Pd2NiNa2Se4 (Fmmm); r²SCAN; cell volume: 803.8 Å³; number of formula units Z: 4; volume per atom: 22.33 Å³